Computed values

cubic Laves phase CaRh2 by r2SCAN meta-GGA => vibrational free energy (50 K) 27 meV/atom, vibrational free energy (100 K) 23 meV/atom, vibrational free energy (200 K) 2 meV/atom, vibrational free energy (298 K) -30 meV/atom, vibrational free energy (600 K) -171 meV/atom, vibrational free energy (1000 K) -418 meV/atom
RuTa2O6 (P4_2/mnm) by r2SCAN meta-GGA => electronic permittivity 8.04, lowest optical vibration 27 cm⁻¹, highest vibration at Γ, with the longitudinal shift 852 cm⁻¹, largest principal refractive index 3.07, largest principal Born charge of Ta 9.91 e